First-principles data

Within r2SCAN, Mn<sub>3</sub>Co<sub>2</sub>RhAs<sub>3</sub> (Amm2, no. 38) is found to have a plasma frequency of 2.13 eV, a rms Fermi velocity of 2.53 ×10⁵ m/s, a resistivity times mean free path of 30.9 ×10⁻¹⁶ Ω m², a lowest plasma frequency of 2.00 eV, a highest plasma frequency of 2.25 eV and a resistivity times mean free path along best axis of 24.7 ×10⁻¹⁶ Ω m².